[r2SCAN with spin–orbit coupling] magnesium heptaboride [Imma, orthorhombic]: Seebeck coefficient α at 900 K without doping = -328 uV/K
[r2SCAN with spin–orbit coupling] indium sulfide [Imm2, orthorhombic]: Seebeck coefficient α at 900 K without doping = -487 uV/K
[r2SCAN with spin–orbit coupling] TlScSe2 [R-3m, rhombohedral] (remark: The undoped crystal's own electrons and holes change the coefficient by 10 μV/K or more up to 10¹⁸ per cm³ at 900 K, and the second set's often at heavier doping and lower temperature too. Those values hang on the gap, and on giving electrons and holes the same relaxation time. r2SCAN usually makes a gap too narrow. HSE06 gives these bands a gap of 0.88 eV): undoped thermopower at 600 K with ∇T along a = 123 uV/K, undoped thermopower at 900 K with ∇T along a = 63 uV/K, Seebeck tensor component S_cc at 600 K without doping = 602 uV/K, Seebeck tensor component S_cc at 900 K without doping = 414 uV/K
[HSE06 with spin–orbit coupling] BaZn2Sb2 [Pnma, orthorhombic]: Seebeck coefficient α at 300 K without doping = -42 uV/K, Seebeck coefficient α at 600 K without doping = -55 uV/K, Seebeck coefficient α at 900 K without doping = -58 uV/K